Compound & Symmetry & Case & Functional & Remark & Result \\
\hline
hilgardite-1A (Ca$_2$B$_5$O$_9$Cl·H$_2$O) & P1 & - & DFT (r2SCAN) & signs depend on the cell's orientation & linear EO (Pockels) coefficient r$_{51}$ -2.57 pm/V; linear EO (Pockels) coefficient r$_{61}$ -1.56 pm/V; linear EO (Pockels) coefficient r$_{13}$ -1.16 pm/V; linear EO (Pockels) coefficient r$_{42}$ -0.91 pm/V; linear EO (Pockels) coefficient r$_{11}$ -0.87 pm/V; linear EO (Pockels) coefficient r$_{23}$ -0.82 pm/V \\
non-crystalline Al$_{25}$Si$_{12.5}$O$_{62.5}$ & - & Hf$_\text{Al}$ defect, arithmetic mean over sites & hybrid DFT (HSE06) & this method failed its lab check; a learned potential made the glass; HSE06 spreads holes too much in silica & donor level (0/+1) above E$_v$ 4.72 eV; donor ionization energy (0/+1) 1.01 eV; acceptor ionization energy (-1/0) 4.53 eV; acceptor level (-1/0) below E$_c$ 1.21 eV; transition level (-1/+1) above E$_v$ 4.63 eV; transition level (-1/+1) below E$_c$ 1.11 eV \\